First-principles data

Calculations on monoclinic Ba₁₁Mg₈Bi₁₄ (space group C2/m) (gap: HSE06, wavelength: 365, period: 100, width: 30, height: 150) with r2SCAN, with independent particles yield an optical constant n of the film at a wavelength of 365 nm of 2.81 and a film extinction coefficient at 365 nm of 2.58.
With HSE03, we obtain for an atomically thin sheet of orthorhombic YTeBr (space group Pmmn) (1L) a surface IP of 5.86 eV.
With r2SCAN+rVV10 shifted to the HSE06 gap, we obtain for triclinic (C₁₀H₆)(C₈H₄N₂) (space group P1̄) a long-wavelength index of refraction of 1.90, an electronic contribution to the dielectric constant of 3.60, an index of refraction n for 589 nm light of 1.99, a double refraction at long wavelengths of 0.811, a birefringence at a wavelength of 589 nm of 0.949 and an Abbe's number of 12.
With r2SCAN+rVV10, we obtain for cubic RbCl(100) with a cubic Ir(111) overlayer (remark: this method failed a lab check: work of separation) a work of separation of 0.477 J m⁻².
Calculations on rhombohedral Y₄Zn₃Sn (space group R3̄m) with r2SCAN yield a B0 of 66 GPa.
Calculations on cubic Cd₃BeTe₄ (space group P4̄3m) with r2SCAN+rVV10 yield a shear modulus G of 18 GPa and a Young's modulus (Y) of 47 GPa.
Calculations on hexagonal WOs₃B₆ (space group P6̄m2) with r2SCAN yield a mass per unit volume of 14.08 g/cm³, a decomposition energy ΔEd (compound minus competing phases) of 38 meV per atom, an atomisation energy per atom of 7.23 eV/atom and an electronic density of states at the Fermi level N(EF) of 0.27 per eV per atom.
Calculations on orthorhombic EuMgH₄ (space group Cmc2₁) with r2SCAN yield a mh* along a of 2.9 m₀, a hole eff. mass (c direction) of 5.4 m₀ and a m*h,b of 24 m₀.
With r2SCAN with HSE06's shift, we obtain for non-crystalline Se-As (5 at.% As, balance Se) (remark: a learned potential made the glass) a real part of the refractive index at 1550 nm of 2.700.
With r2SCAN+rVV10 shifted to the HSE06 gap, we obtain for monoclinic Cs₂Tl₂IrO₄ (space group C2/m) a long-wavelength index of refraction of 2.35, an electronic contribution to the dielectric constant of 5.50, an index of refraction n for 589 nm light of 2.81, a double refraction at long wavelengths of 0.483, a birefringence at a wavelength of 589 nm of 0.947 and a direct absorption onset at α = 1 μm⁻¹ of 1.93 eV.
With MS1, we obtain for the (010) facet of monoclinic Fe₂Co₂Al₇ (space group C2/m) (slab thickness = 3.7 Å) a N(E) within ~0.2 eV of EF of 0.537 states/eV per atom, a spin polarization around the Fermi energy of -5.69 % and a largest atomic spin magnetic moment of 2.067 Bohr magnetons.
With r2SCAN, we obtain for cubic ScIrPdIn (space group F4̄3m) an unscreened intraband plasma energy of 5.54 eV, a ħω of the lowest plasmon of 13.14 eV, a −ε1/ε2 at 633 nm of 0.12, a solar-weighted absorptance of an optically thick sample of 41 %, a T_lum (film thickness 10 nm) of 39 % and an average interband contribution to Im(ε) in the 800–2500 nm range of 30.